Computed values

r2SCAN + SOC gives electrons in BaAl2Si2O8 (space group P21/c) a (S²σ/τ)_max at room temperature of 2.9 ×10¹⁰ W/(m K² s), a (S²σ/τ)_max at T = 600 K of 7.9 ×10¹⁰ W/(m K² s) and a (S²σ/τ)_max at T = 900 K of 15 ×10¹⁰ W/(m K² s).
r2SCAN predicts that Cr<sub>4</sub>Al<sub>3</sub>B<sub>4</sub> (space group Immm) has a maximum local magnetic moment of 0.89 μ_B, a magnetization of 0.00 T, a magnitude of the spin polarization at the Fermi level of 0.00 % and an energy gain of the FM state over the most stable alternative spin configuration of -15 meV per magnetic atom.
r2SCAN gives a neutral N vacancy in InAl3N4 (space group Pmn21) (remark: unsure) a net magnetic moment of the vacancy supercell relative to the pristine supercell of 0.00 μ_B.
r2SCAN gives W<sub>6</sub>O<sub>15</sub>N (space group Pmma) an atomic volume of 13 Å³ per atom.
r2SCAN gives delta-Pd2Al3 (space group P-3m1) a Pd–Al nearest-neighbor distance of 2.52 angstrom.
SCAN+rVV10 gives CaCo<sub>2</sub>SiGe (space group Fmm2) a DOS within ~0.4 eV of E<sub>F</sub> of 0.418 states/eV per atom.
r2SCAN predicts that La<sub>2</sub>InAl (space group Imm2) has an electronic DOS at the Fermi energy of 0.42 per eV per atom.
r2SCAN+rVV10 gives PtTe (space group R-3m) a DOS within ~0.2 eV of E<sub>F</sub> of 0.440 states/eV per atom and a Fermi-surface average of v<sub>F</sub> of 8.369 10⁵ m/s.